| compound | space group | functional | result |
|---|---|---|---|
| PbGeCSi | P3m1 | DFT (PBEsol) | volume of the unit cell (4 atoms) 78.66 Å³ |
| CaLa2TiO6 | R-3 | MACE-MPA-0 (machine-learned potential) | volume of the unit cell (hexagonal axes) 416.7 Å³; number of formula units Z 3; volume per atom 13.89 Å³ |
| LaPd7Zn5 | Imm2 | r2SCAN meta-GGA | volume of the unit cell (Z = 2) 408.7 Å³; volume per atom 15.72 Å³ |
| PdPt5CoAl2 | Fmm2 | EAM (force field) | volume of the unit cell (Z = 4) 524.8 Å³ |
| Tl3TaS4 | I-43m | rVV10 | volume of the unit cell 465.6 Å³; number of atoms in the cell 16 |
| YCoSb2 | P4/nmm | r2SCAN meta-GGA | volume of the unit cell (8 atoms) 178.2 Å³ |
| Sr2Au3Zn5 | Ibam | r2SCAN meta-GGA | volume of the unit cell 836.0 Å³; number of atoms in the cell 40 |
| Li5PTe | P4/mmm | SCAN | volume of the unit cell (Z = 1) 119.7 Å³; volume per atom 17.10 Å³ |
| Na2PdF3Cl | Amm2 | DFT (PBEsol) | volume of the unit cell 217.5 Å³; number of atoms in the cell 14 |
| Ca2BiSnO6 | R3 | r2SCAN meta-GGA | volume of the unit cell (hexagonal axes) 416.1 Å³; number of formula units Z 3 |
| As4Se3 | R-3m | r²SCAN+D4 | volume of the unit cell (hexagonal axes) 962.8 Å³; number of atoms in the cell 42 |
| carbon dioxide-V | - | HSE06 hybrid DFT | volume of the unit cell (12 atoms) 90.60 Å³; volume per atom 7.550 Å³ |